When alpha-boron suboxide is calculated with MACE-MPA-0 (machine-learned potential), the unit cell volume (hexagonal axes) is 304.1 Å³ and the number of formula units Z is 6. We ran r2SCAN+rVV10 on Pt4S5Te3 (P3m1) and found that its unit cell volume is 264.1 Å³ and its number of formula units Z is 1. When ordered CaSe0.5Te0.5 (P-6m2) is calculated with r2SCAN meta-GGA, the unit cell volume (4 atoms) is 144.8 Å³. When Ge2 N8 Si1 Sn3 (Pm) is calculated with SevenNet-l3i5+D3(BJ) (machine-learned potential), the unit cell volume is 197.2 Å³ and the number of formula units Z is 1. When scandium titanium nitride (ScTi2N2) (Immm) is calculated with r2SCAN meta-GGA, the unit cell volume (10 atoms) is 123.3 Å³. When Mg1 S1 Se1 Zn1 (P2/m) is calculated with HSE06 hybrid DFT, the unit cell volume is 146.4 Å³, the number of formula units Z is 2 and the volume per atom is 18.30 Å³. We ran r2SCAN-L on titanium sulfide (Ti2S) (P-3m1) and found that its unit cell volume (3 atoms) is 48.47 Å³. We ran r2SCAN+rVV10 on cesium copper protactinium sulfide (CsCuPaS4) (P2_1/m) and found that its unit cell volume is 338.5 Å³ and its number of formula units Z is 2. We ran PET-OMAD-S (machine-learned potential) on rubidium potassium beryllium phosphide (Rb2K2BeP2) (R-3m) and found that its unit cell volume (hexagonal axes) is 698.8 Å³ and its number of formula units Z is 3. When bismuth titanium tantalum oxide (Bi7Ti4TaO21) (C2) is calculated with r2SCAN meta-GGA, the unit cell volume (Z = 4) is 1727 Å³. When the Mg-Cu-Al compound Mg4CuAl (I422) is calculated with GGA-PBEsol, the unit cell volume is 230.6 Å³ and the number of atoms in the cell is 12. We ran r2SCAN+rVV10 on radium magnesium antimonide (RaMg2Sb2) (P-3m1) and found that its unit cell volume (Z = 1) is 167.2 Å³.